Calculated properties

YAg$_{3}$S$_{3}$ (space group R$\bar{3}$, No. 148) | r²SCAN | u$_{rms}$,∥c(Ag, 298 K) 0.249 Å | rms displacement of Ag perpendicular to c at 298 K 0.184 Å | u$_{rms}$,∥c(Y, 298 K) 0.122 Å | rms displacement of Y perpendicular to c at 298 K 0.108 Å | u$_{rms}$,∥c(S, 298 K) 0.134 Å | rms displacement of S perpendicular to c at 298 K 0.117 Å
Y$_{2}$PtSb (space group Amm2, No. 38) | r²SCAN+rVV10 | ⟨ε$_{2}$^inter⟩ (800–2500 nm) 14
Y$_{2}$AsP (space group R$\bar{3}$m, No. 166) | r²SCAN | intraband plasma frequency 1.75 eV | √⟨v_F²⟩ 6.02 ×10⁵ m/s | ρ$_{0}$ × λ 99.0 ×10⁻¹⁶ Ω m² | minimum plasma frequency 1.74 eV | largest principal plasma frequency 1.75 eV | ρλ product along the best axis 98.6 ×10⁻¹⁶ Ω m²
Li2FeV(PO4)2(OH)2 (space group P-1) | r²SCAN+U | energy above the hull (EAH) 1 meV/atom | ρ 3.26 g cm⁻³
La$_{7}$BiSb$_{2}$N$_{2}$ (space group I4/mmm, No. 139), F incorporated on the N sublattice, with 10% fluorine | r²SCAN+SOC | electronic density of states near the Fermi level (within about 0.4 eV) 0.789 states/eV per atom
Cu2Ga2TeS3 (space group C2) | r²SCAN | isochoric specific heat capacity (298 K) 0.374 J/g·K
Pd5AgAs (space group P4/mmm) | r²SCAN | Bader volume averaged over Pd sites 16.5 Å3 | Bader volume averaged over Ag sites 15.6 Å3 | Bader volume averaged over As sites 13.7 Å3
MgFeCoP$_{2}$ (space group I$\bar{4}$m2, No. 119) | r²SCAN | interband imaginary permittivity ε″ at 3 eV 8.9 | interband imaginary permittivity ε″ at 5 eV 9.3
Si (space group Imma, No. 74) | r²SCAN shifted to the HSE06 gap | static refractive index n(0) 3.39 | high-frequency dielectric constant 11.5 | refractive index at a wavelength of 589 nm 3.94 | Δn(λ → ∞) 0.068 | birefringence at a wavelength of 589 nm 0.178 | direct-transition absorption onset at α = 1 × 10⁴ cm⁻¹ 1.97 eV; vs measured: Si (Fd-3m): refractive index = 3.42 (infrared), electronic permittivity = 11.7 (from n squared)
BiCuO$_{2}$ (space group P2$_{1}$/m, No. 11) | r²SCAN+rVV10 | electron effective mass m$_{e}$* at 5° from the (001) normal 0.31 m₀ | m$_{e}$* along b 0.52 m₀ | electron mass 5° off the a-axis 0.58 m₀
LaAg$_{8}$Se$_{6}$ (space group R$\bar{3}$, No. 148) | r²SCAN | shortest Ag–Se bond length 2.60 Å | shortest La–Se bond length 3.03 Å
Y$_{3}$Pt$_{2}$Ga$_{4}$ (space group C2/m, No. 12) | r²SCAN | elastic constant C$_{11}$ 163 GPa | elastic constant C$_{12}$ 86.9 GPa | elastic constant C$_{13}$ 53.3 GPa | elastic constant C$_{22}$ 187 GPa | elastic constant C$_{23}$ 69.4 GPa | elastic constant C$_{33}$ 155 GPa